| Crystal | Symmetry | Method | Result |
|---|---|---|---|
| HfTiO4 | P-4m2 | r2SCAN | volume of the conventional unit cell 62.34 Å³; number of atoms in the cell 6 |
| In2Ga2P2SbAs | P2 | N12 | unit cell volume (8 atoms) 201.2 Å³ |
| orthorhombic Al$_3$InN$_4$ | Amm2, No. 38 | PBEsol | unit cell volume 194.0 Å³; number of formula units Z 2 |
| orthorhombic Pt$_2$Ni$_3$GeSi$_3$ | Amm2, No. 38 | PBEsol | conventional cell volume (Z = 2) 232.5 Å³; volume per atom 12.92 Å³ |
| Au1 Cu3 N1 | Pm-3m | rev-vdW-DF2 | unit cell volume (5 atoms) 61.56 Å³; volume per atom 12.31 Å³ |
| trigonal TaTi$_7$N$_4$ | P3m1, No. 156 | PBEsol | unit cell volume (Z = 1) 146.8 Å³ |
| orthorhombic TaSbO$_5$ | Cmmm, No. 65 | r2SCAN | cell volume (28 atoms) 515.2 Å³ |
| KNi2In9 | P6/mmm | MACE-MPA-0 (machine-learned potential) | volume of the unit cell 298.6 Å³; number of formula units Z 1 |
| HfTi3C2N2 | I4/mmm | PBEsol | unit-cell volume 163.5 Å³; number of atoms in the cell 16 |
| rock-salt PbTe | Fm-3m | MACE-MPA-0 (machine-learned potential) | unit-cell volume 283.0 Å³; number of formula units Z 4; volume per atom 35.37 Å³ |
| tetragonal PdAuIn$_2$ | P4/mmm, No. 123 | PBEsol | unit cell volume (4 atoms) 73.29 Å³; volume per atom 18.32 Å³ |
| rhombohedral PdNi$_5$Te$_6$Se$_2$ | R3m, No. 160 | r2SCAN | cell volume V (hexagonal axes, Z = 3) 889.0 Å³ |